DFT results

K2SnCl4F2 (C2/m)
functional: r²SCAN+rVV10
splitting of the top two valence bands: 0.34 eV

Tl3TaSe2S2 (Fmm2)
functional: r²SCAN+rVV10
splitting of the top two valence bands: 0.39 eV

ScF₃ (scandium(III) fluoride) (P6/mmm)
functional: r2SCAN meta-GGA
splitting of the top two valence bands: 0.00 eV

SiAsS₃ (C2/m)
functional: r²SCAN+rVV10
splitting of the top two valence bands: 0.21 eV

Ca₃As₂ (tricalcium diarsenide) (P-3m1)
functional: r²SCAN+rVV10
splitting of the top two valence bands: 0.75 eV

C₁₄H₁₁N₂NdO₁₁ (P-1)
functional: r²SCAN+rVV10
splitting of the top two valence bands: 0.00 eV

β-quartz germanium(IV) oxide
functional: r2SCAN meta-GGA
splitting of the top two valence bands: 0.00 eV

MgSnN₂ (magnesium tin nitride) (I-42d)
functional: r2SCAN meta-GGA
splitting of the top two valence bands: 0.00 eV

NiKPS₄ (P4₂/mnm)
functional: r²SCAN+rVV10
splitting of the top two valence bands: 0.00 eV

Tl₅PS₄F₂ (Amm2)
functional: r²SCAN+rVV10
splitting of the top two valence bands: 0.24 eV

CuLaSrTe₂S (Cmcm)
functional: r²SCAN+rVV10
splitting of the top two valence bands: 0.00 eV

Sn₂Rb₂O₃ (R-3m)
functional: r2SCAN meta-GGA
splitting of the top two valence bands: 2.18 eV

ordered Rb₀.₅Li₀.₅PmSe₂ (Cmcm)
functional: r²SCAN+rVV10
splitting of the top two valence bands: 0.00 eV

InCaP (Pnma)
functional: r²SCAN+rVV10
splitting of the top two valence bands: 0.96 eV

ordered KBr₀.₂₅Cl₀.₇₅ (Cmmm)
functional: r²SCAN+rVV10
splitting of the top two valence bands: 0.03 eV

CeCaTl₂S₄ (P2/m)
functional: r²SCAN+rVV10
splitting of the top two valence bands: 0.66 eV

La2CuGaS5 (Cmc21)
functional: r2SCAN meta-GGA
splitting of the top two valence bands: 0.00 eV

CuYKBr₅ (C2/c)
functional: r²SCAN+rVV10
splitting of the top two valence bands: 0.00 eV

C₄H₈BNaO₄ (C2/c)
functional: r²SCAN+rVV10
splitting of the top two valence bands: 0.31 eV

Ir₂VScSb₂ (Pmn2₁)
functional: r2SCAN meta-GGA
splitting of the top two valence bands: 0.22 eV

K3TlCr2O8 (P-3m1)
functional: r2SCAN meta-GGA
splitting of the top two valence bands: 0.58 eV

ZnLiFrTe₂ (I-4m2)
functional: r²SCAN+rVV10
splitting of the top two valence bands: 0.00 eV

C₁₆H₁₄Cl₂O₃ (P2₁)
functional: r²SCAN+rVV10
splitting of the top two valence bands: 0.00 eV

Rb3Sm3ZrSe8 (R-3m)
functional: r²SCAN+rVV10
splitting of the top two valence bands: 0.00 eV

In₂C₃N₆ (R-3c)
functional: r2SCAN meta-GGA
splitting of the top two valence bands: 0.00 eV

Zn2PaNpO8 (C2/m)
functional: r2SCAN meta-GGA
splitting of the top two valence bands: 0.16 eV

NdP₅ (P2₁/m)
functional: r2SCAN meta-GGA
splitting of the top two valence bands: 0.20 eV

Cu₃CsO₂ (P-3m1)
functional: r2SCAN meta-GGA
splitting of the top two valence bands: 0.00 eV

Y(SeO4)Cl (C2/m)
functional: r2SCAN meta-GGA
splitting of the top two valence bands: 0.31 eV

Sc2IBr2 (C2/m)
functional: r²SCAN+rVV10
splitting of the top two valence bands: 0.14 eV

Ba3AsCl3 (Pm-3m)
functional: r²SCAN+rVV10
splitting of the top two valence bands: 0.00 eV

ordered RbBa₀.₅Sr₀.₅Cl₃ (P2₁/c)
functional: r²SCAN+rVV10
splitting of the top two valence bands: 0.00 eV